DFT results

Crystal; Symmetry; Functional; Result
GdPuCl6; C2; r2SCAN+rVV10; "conventional cell volume (Z = 2) 499.8 Å³; volume per atom 31.24 Å³"
Bi2O2S (bismuth oxysulphide); I4/mmm; PBEsol; volume of the unit cell (10 atoms) 174.3 Å³